First-principles data

PbSe2 (Pa-3)
functional: DFT (r2SCAN)
bandgap (r2SCAN, SOC not included): 0.57 eV

orthorhombic Y3SeO7(201) (C222_1, No. 20), O-terminated, with O (out of 3 O), Y, O and Se beneath and, on the other side, O-terminated, with 2 O (out of 3 O), Y, O and Se beneath
functional: DFT (r2SCAN)
azimuthally averaged mean surface stress (tensile > 0): 0.1 N/m